First-principles data

* Ca-Ga compound Ca$_3$Ga [P4/mmm, No. 123]: DFT-r2SCAN unit cell volume 132.9 Å³, number of formula units Z 1